Calculated properties

ScRh2Ge2 (I4/mmm, no. 139) by r2SCAN meta-GGA => energy of formation -0.81 eV/atom
NaTlRe2O8 (I-4, no. 82) by r2SCAN meta-GGA => energy of formation -1.80 eV/atom
ZnGeO3 (R-3c) by HSE06 hybrid DFT => energy of formation -1.55 eV/atom
Sr4VO5 (R-3m, no. 166) by r2SCAN+U+rVV10 => energy of formation -2.82 eV/atom
LiYCl2 (P63/mmc), no spin by r2SCAN meta-GGA => energy of formation -1.78 eV/atom
MoZn7 (Fm-3m, no. 225) by DFT (PBEsol) => energy of formation -0.01 eV/atom
Ca2(BF4)3Cl (C2221) by r2SCAN meta-GGA => energy of formation -3.34 eV/atom
Mg5Pd (P4/mmm, no. 123) by r2SCAN meta-GGA => energy of formation -0.25 eV/atom
MgZnSe2 (R-3m) by DFT (PBEsol) => energy of formation -0.81 eV/atom
TaVO4 (P21212) by r2SCAN+rVV10 => energy of formation -2.96 eV/atom
Hf2TiO6 (Immm, no. 71) by DFT (PBE) (remark: doubtful: it includes the strain energy of another functional's geometry) => energy of formation -3.22 eV/atom
BaSrTi2O6 (R3m) by r2SCAN meta-GGA => energy of formation -3.42 eV/atom